Simulation summary

K2ZnSb(SH)S3 in P-1 by DFT-r2SCAN → bulk modulus 22 GPa
LuRhPtAu in Pmmm, orthorhombic by PET-MAD-S 1.6 (machine-learned potential) → lowest optical phonon at the zone centre (negative if imaginary) 105.8 cm⁻¹
W₂MoTe₄Se₂ in P-6m2, hexagonal by r2SCAN+rVV10 → field gradient Vzz (Se) -11.3 ×10²¹ V/m², field gradient's asymmetry (Se) 0.00
HfZr₅In₆ in Immm, orthorhombic, Nb_Zr (site 3 of 3), 1 in 15 by DFT-HSE06 → density of states within about 0.4 eV of the Fermi level 0.474 states/eV per atom
Tl₂PbPuCl₈ in P2/m, monoclinic by r2SCAN+rVV10 shifted to the HSE06 gap → refractive index at 589 nm (at 36° from c) 1.95, refractive index at 589 nm (at 48° from a) 1.99, refractive index at 589 nm (along b) 2.02
In₂Ga₂STe₃ in P3m1, trigonal by HISS → computed smallest direct gap 1.226 eV
ScNbNi₂Sn₂ in R3m, rhombohedral, at 300 K by DFT-r2SCAN → frequency below which heat is carried in 100 nm grains (50%) 87 cm-1, frequency below which heat is carried in 100 nm grains (90%) 165 cm-1
ordered Ga₀.₅Al₁.₅O₃ in P-1, triclinic, V_Al, site 2i at 0.32 0.08 0.68 by r2SCAN with HSE06 band edges → emission width at 300 K (electron capture at charge -2) 0.75 eV
Y₂ZrO₅ in C2/c, monoclinic by DFT-r2SCAN → electronic permittivity by r2SCAN 4.17
La2MnC4 in Ibam by DFT-r2SCAN → largest spin moment within a sphere 2.87 μB
Zr3TiTa2Ge4 in Amm2 by DFT-r2SCAN → mean distance from Zr to its 6 nearest neighbours 2.790 Å
Ba3Ru2O9 in R-3c, (01-12) surface by DFT-r2SCAN → surface energy 0.39 J/m2
C222₁ BaNb₂O₆(001) on top of P4/nmm NdOBr(001) by r2SCAN+rVV10 → work of separation 0.34 J/m², shortest distance across 2.90 Å, interface dipole 0.77 eV
KAcSeTe in R3m, rhombohedral by HSE06+BSE → binding energy of the lowest direct exciton 0.435 eV, energy of the lowest bright exciton 2.702 eV, refractive index at 589 nm with excitons 2.729
Zn3WN4 in I-42m by DFT-r2SCAN → percent change of axes for 1 percent of volume (a) 0.33, percent change of axes for 1 percent of volume (c) 0.33
K₂NaFeH₆ in C2/c, monoclinic by DFT-r2SCAN → nearest neighbours (Fe–H) 1.62 Å, nearest neighbours (Na–H) 2.34 Å, nearest neighbours (K–H) 2.76 Å
Cr(110)–Al-ended V₂AlC(0001) (211 MAX structure) interface by r2SCAN+rVV10 → work of separation 3.97 J/m², work of adhesion (at most twice the metal's surface energy) 3.97 J/m², contact angle 74.5 degrees, spacing 2.28 Å
Zn₂Al₃ in P-3m1, trigonal by DFT-HSE06 → computed band gap 0.00 eV
Ca₃HfZr₂N₆ in C2/m, monoclinic, n-type conduction by HSE06+SOC → Seebeck coefficient at 900 K (doping 1e+18 per cm³) -616 μV/K, Seebeck coefficient at 900 K (doping 1e+19 per cm³) -419 μV/K, Seebeck coefficient at 900 K (doping 1e+20 per cm³) -227 μV/K, Seebeck coefficient at 900 K (doping 1e+21 per cm³) -76 μV/K
VFe6Si in P4/mmm by DFT-r2SCAN → density 7.43 g/cm³
Mg₄SnSe₆ in Cc, monoclinic by r2SCAN+rVV10 → formation energy -1.09 eV/atom
YAsO3 in R3m, at 300 K by DFT-r2SCAN → median free path (heat carriers) 58 nm, median speed (heat carriers) 2.4 km/s, median lifetime (heat carriers) 19 ps
Ba₂Pt₅Si₄ in C2/m, monoclinic by DFT-r2SCAN → plasma frequency 3.22 eV, rms Fermi velocity 4.30 ×10⁵ m/s, resistivity times mean free path 21.6 ×10⁻¹⁶ Ω m², lowest plasma frequency 3.13 eV, highest plasma frequency 3.36 eV, resistivity times mean free path along best axis 20.8 ×10⁻¹⁶ Ω m²
In₂CrTe₄ in P-3m1, trigonal by r2SCAN+rVV10 → mean Bader basin volume (In) 25.0 Å³, mean Bader basin volume (Cr) 14.0 Å³, mean Bader basin volume (Te) 41.6 Å³